DFT results

compound, space group, case, theory, remark, result
Hf3ZrSe8, R-3m, -, r²SCAN+rVV10 shifted to the HSE06 gap, -, calculated onset above band gap 1.01 eV; onset of direct absorption at 10 per μm 2.15 eV; direct absorption at 589 nm 7.6 per μm; efficiency of an ideal solar cell 0.5 μm thick by direct absorption 13.6 %
Nb2Sr3O8, No. 166, -, hybrid DFT (HSE06), -, calculated band gap 5.82 eV
melt-quenched amorphous Ga2O3, -, Ga-site Pt (Pt_Ga), hybrid DFT (HSE06), this method missed its lab check; a learned potential made the glass; only 3 of 6 sites gave a value, standard deviation over sites of the vertical level above valence band (charge +1 to 0) 0.57 eV
Sn2ZnPdBa, No. 119, -, DFT (r2SCAN), -, nearest neighbours (Pd–Sn) 2.72 Å; nearest neighbours (Zn–Sn) 2.72 Å; nearest neighbours (Ba–Sn) 3.65 Å